DFT results

β-silicon carbide by MS2 => unit-cell volume (8 atoms) 83.10 Å³